hexagonal WSi2 (P6422) was studied in PET-OMAD-S (machine-learned potential), where its cell volume equals 119.9 Å³ and its number of formula units Z equals 3.
CsSnFBr2 (P21/m, #11) was studied in PBEsol, where its unit cell volume (Z = 2) equals 303.4 Å³.
Within r2SCAN, ThAu2In (Fm-3m, #225) is found to have a unit cell volume (Z = 4) of 364.8 Å³.
Within EAM (force field), PtAg3Cu4 (Pmm2, #25) is found to have a unit cell volume of 114.7 Å³, a number of atoms in the cell of 8 and a volume per atom of 14.34 Å³.